Computed values

Q: What does AMSET (on r²SCAN's bands) give for K2NiF4-type CaNdAlO4 (space group I4mm)?
A: The photodiode electron mobility μn is 53.5 cm2/V·s and the μp in the photodiode is 13.4 cm2/V·s.